Simulation summary

TaSiTe (space group P4/nmm, tetragonal) by r²SCAN+rVV10 → unit cell volume (Z = 2) 125.9 Å³
AlGaMgS4 (space group R3m, rhombohedral) by MACE-MPA-0 (machine-learned potential) → unit cell volume (hexagonal axes) 438.6 Å³, number of formula units Z 3